YAsS in Pnma, orthorhombic
functional: r²SCAN+rVV10
unit cell volume (Z = 4): 247.1 Å³

rutile zinc difluoride
functional: r²SCAN-L
conventional cell volume (Z = 2): 70.20 Å³

TiTaWPt in F-43m
functional: rSCAN
volume of the unit cell (Z = 4): 258.4 Å³

BaMgPt2In in I-4m2, tetragonal
functional: PET-MAD-S 1.6 (machine-learned potential)
unit-cell volume: 233.5 Å³
number of atoms in the cell: 10

bismuth(III) oxide in P-3m1, trigonal
functional: DFT-PBE
conventional cell volume: 80.80 Å³
number of formula units Z: 1

FeTi2O3Se in Cm, monoclinic
functional: DFT-PBEsol
unit cell volume: 170.6 Å³
number of formula units Z: 2
volume per atom: 12.19 Å³

TaNb2Mo3 in Cmmm, orthorhombic
functional: r²SCAN+SOC
unit cell volume: 199.8 Å³
number of formula units Z: 2

Ag5Sn in C2, monoclinic
functional: DFT (LDA)
conventional cell volume (Z = 2): 203.3 Å³

V2InB2 in Cmmm, orthorhombic
functional: DFT-PBE
unit cell volume (10 atoms): 116.9 Å³

SnSi6Ge7 in C2
functional: PET-OMAD-S (machine-learned potential)
unit cell volume (28 atoms): 618.3 Å³

Y3Ru2Ni in P4/mmm
functional: PET-OMat-S (machine-learned potential)
volume of the unit cell (Z = 1): 117.5 Å³

TaNbZn4Tl2 in P4/mmm, tetragonal
functional: PET-OMat-S (machine-learned potential)
volume of the unit cell: 282.3 Å³
number of formula units Z: 2

Mg3PdGa2Al3 in P-62m, hexagonal
functional: DFT (r2SCAN)
unit cell volume: 159.6 Å³
number of formula units Z: 1

Mo2RuCuAl8 in Pmm2
functional: PET-OMAD-S (machine-learned potential)
unit cell volume: 210.3 Å³
number of atoms in the cell: 12

pyrite-type SiAs2 in Pa-3
functional: vdW-DF3-opt2
unit cell volume (12 atoms): 225.0 Å³
volume per atom: 18.75 Å³

KMgSb in P4/nmm, tetragonal
functional: r²SCAN+rVV10
unit-cell volume: 188.3 Å³
number of atoms in the cell: 6
volume per atom: 31.39 Å³

TiMo2 in P-3m1, trigonal
functional: revTPSS
unit-cell volume (Z = 1): 46.44 Å³
volume per atom: 15.48 Å³

LaMn2Si2 in I4/mmm, tetragonal
functional: TM
cell volume V (10 atoms): 166.5 Å³

Pb5SSeTe3 in I4mm, tetragonal
functional: DFT-PBE
unit-cell volume: 657.0 Å³
number of formula units Z: 2
volume per atom: 32.85 Å³

Sc3Se in Pnma, orthorhombic
functional: DFT (r2SCAN)
cell volume V: 350.1 Å³
number of formula units Z: 4

Ta3N2S in P63/mmc
functional: MS1
unit cell volume: 145.3 Å³
number of atoms in the cell: 12

Ga4Ge4TeS3 in Pm, monoclinic
functional: r²SCAN+D3(BJ)
unit cell volume: 285.1 Å³
number of formula units Z: 1

Ti3CuO in Cmcm, orthorhombic
functional: DFT (r2SCAN)
unit-cell volume: 259.4 Å³
number of formula units Z: 4
volume per atom: 12.97 Å³

PbCd2SeS2 in Cm, monoclinic
functional: rev-vdW-DF2
unit-cell volume (12 atoms): 359.3 Å³
volume per atom: 29.94 Å³